Computed values

| formula | symmetry | theory | shortest Mn–I distance [angstrom] | shortest Cs–I distance [angstrom] |
|---|---|---|---|---|
| Cs3Mn2I8 | No. 166 | r2SCAN+U+rVV10 | 2.65 | 3.68 |